Computed values

Crystal; Symmetry; Method; Result; experimental value
Mg3BN3; P63/m; r²SCAN; "mass per unit volume 2.959 g/cm3; nearest-neighbor distance averaged over all atoms 1.737 angstrom; cell parameter a 6.036 angstrom; cell length c 4.473 angstrom; shortest interatomic distance involving Mg 2.054 angstrom"; Mg3BN3 (hexagonal, Mg3BN3(I), low-pressure phase, P63/mmc): density = 2.39 g/cm³
Ba2F8Ge; C2/m, monoclinic; r²SCAN; "mass per unit volume 4.388 g/cm3; nearest-neighbor distance averaged over all atoms 2.079 angstrom; cell parameter a 10.41 angstrom; unit cell dimension b 7.821 angstrom; cell length c 4.914 angstrom; angle between the a and c axes of the conventional cell 109.3 deg"; -